Pt₄AgGe (space group P1̄) | r2SCAN+rVV10 | unit cell volume (Z = 8): 739.7 Å³
VRhCoPd (space group Pmmm) | PBEsol (remark: doubtful) | cell volume (Z = 1): 50.76 Å³
rock-salt CaS (space group Fm3̄m) | PBE | unit cell volume: 186.2 Å³ | number of formula units Z: 4
Zr₃WN₄ (space group P6̄m2) | r²SCAN | volume of the unit cell: 92.19 Å³ | number of atoms in the cell: 8 | volume per atom: 11.52 Å³